Computed values

We ran DFT-HSE06 on Nd on the Cd site in Ag₂CdSnSeS₃ in Cm (remark: 4f levels left out) and found that its transition level above valence band (+1/0) is 1.11 eV and its transition level below conduction band (+1/0) is 0.02 eV.
We ran r2SCAN+rVV10 with HSE06 band edges on Fe on Zn's site in BaCaZnP2 in Cmc21 and found that its transition level above valence band (+1/0) is 0.51 eV, its transition level below conduction band (+1/0) is 0.69 eV, its transition level above valence band (0/-1) is 1.12 eV and its transition level below conduction band (0/-1) is 0.07 eV.
When a substitutional Pt atom next to a substitutional Sb atom in diamond cubic Si is calculated with DFT-HSE06, the transition level above valence band (+1/0) is 0.53 eV, the transition level below conduction band (+1/0) is 0.61 eV, the transition level above valence band (0/-1) is 0.96 eV and the transition level below conduction band (0/-1) is 0.19 eV.
We ran DFT-HSE06 on Ba on Hf's site next to Sn on Hf's site in monoclinic HfO2 in P21/c (remark: the host may rearrange around Ba_Hf–Sn_Hf(0)) and found that its transition level above valence band (0/-1) is 1.69 eV and its transition level below conduction band (0/-1) is 3.99 eV.